Calculated properties

Q: What does r²SCAN give for CoPdGa2 (Fm-3m)?
A: The maximum local magnetic moment is 1.56 μ_B, the magnetisation μ0M is 0.00 T, the magnitude of the spin polarization at the Fermi level is 0.00 % and the energy advantage of parallel spin alignment over the best alternative arrangement is -12 meV per magnetic atom.

Q: What does r²SCAN+rVV10 give for orthorhombic IrPt₂ (#63)?
A: The work of adhesion Wad on MgO(001) (r2SCAN+rVV10) is 1.12 J/m2, the interfacial energy with MgO(001) (r2SCAN+rVV10) is 2.96 J/m2 and the r2SCAN+rVV10 wetting ratio with MgO(001) is 0.20.